DFT results

formula & symmetry & functional & result \\
\hline
MoMgZn$_{2}$ & P4/mmm, no. 123 & r2SCAN+SOC & conventional cell volume (Z = 1) 62.04 Å³ \\
La$_{2}$V$_{2}$C$_{3}$ & C2/m, no. 12 & DFT (PBEsol) & conventional cell volume 217.4 Å³; number of atoms in the cell 14; volume per atom 15.53 Å³ \\
MoNiSi$_{4}$ & R-3m, no. 166 & DFT (PBEsol) & conventional cell volume (hexagonal axes, Z = 3) 255.9 Å³ \\
V$_{2}$WN$_{3}$ & P3, no. 143 & r2SCAN meta-GGA & conventional cell volume (Z = 2) 117.7 Å³ \\
TaSiP & P4/nmm, no. 129 & rev-vdW-DF2 & conventional cell volume (Z = 2) 91.06 Å³; volume per atom 15.18 Å³ \\
PdAuAl$_{2}$ & P4/mmm, no. 123 & DFT (PBEsol) & conventional cell volume (4 atoms) 59.74 Å³ \\
ScGaO$_{3}$ & P6$_{3}$/mmc, no. 194 & r2SCAN meta-GGA & conventional cell volume 109.9 Å³; number of formula units Z 2 \\
ordered Al$_{0.75}$In$_{0.25}$N & P-43m, no. 215 & DFT (PBEsol) & conventional cell volume (8 atoms) 92.67 Å³ \\
AuCrSnTe$_{5}$ & P2/m, no. 10 & r2SCAN+rVV10 & conventional cell volume 924.2 Å³; number of formula units Z 4 \\
H$_{4}$MgO$_{2}$Cl$_{2}$ & C2/m, no. 12 & DFT (PBEsol) & conventional cell volume 223.1 Å³; number of atoms in the cell 18; volume per atom 12.39 Å³ \\
Sc$_{8}$B$_{8}$N$_{3}$Br & P3m1, no. 156 & r2SCAN meta-GGA & conventional cell volume (20 atoms) 227.6 Å³ \\
NaCa2SbO & P4/mmm & HSE06 hybrid DFT & conventional cell volume (Z = 1) 106.6 Å³; volume per atom 21.31 Å³ \\
KLaZr$_{2}$O$_{6}$ & P4/mmm, no. 123 & SevenNet-0 (machine-learned potential) & conventional cell volume 145.9 Å³; number of formula units Z 1 \\
InSe & I4/mcm, no. 140 & MACE-MPA-0 (machine-learned potential) & conventional cell volume 468.8 Å³; number of atoms in the cell 16 \\
Pd$_{2}$CoNiGe$_{2}$ & P-6m2, no. 187 & PET-OMat-S (machine-learned potential) & conventional cell volume (Z = 1) 80.78 Å³; volume per atom 13.46 Å³ \\
AlN & P6$_{3}$/mmc, no. 194 & DFT (PBE) & conventional cell volume (4 atoms) 34.45 Å³ \\
CaYSe$_{2}$ & P4/mmm, no. 123 & DFT-LDA & conventional cell volume 92.56 Å³; number of formula units Z 1 \\
Li12PuN6 & R-3 & r2SCAN meta-GGA & conventional cell volume (hexagonal axes) 594.5 Å³; number of atoms in the cell 57 \\
In$_{2}$Ga$_{3}$AlSb$_{6}$ & P3m1, no. 156 & DFT-LDA & conventional cell volume 359.0 Å³; number of formula units Z 1 \\
LiZr$_{2}$Os$_{3}$Si$_{3}$ & Amm2, no. 38 & r2SCAN meta-GGA & conventional cell volume 271.6 Å³; number of formula units Z 2 \\
CF3I & Cmce & r2SCAN+rVV10 & conventional cell volume (40 atoms) 782.7 Å³; volume per atom 19.57 Å³ \\
wurtzite ZnO & P6$_{3}$mc, no. 186 & r2SCAN+rVV10 & conventional cell volume (4 atoms) 46.80 Å³ \\
ordered Mg$_{0.75}$Hg$_{0.25}$Te & P-43m, no. 215 & DFT (PBEsol) & conventional cell volume 269.0 Å³; number of atoms in the cell 8 \\
HfTa$_{2}$C$_{3}$ & Immm, no. 71 & DFT (PBE) & conventional cell volume 139.2 Å³; number of formula units Z 2 \\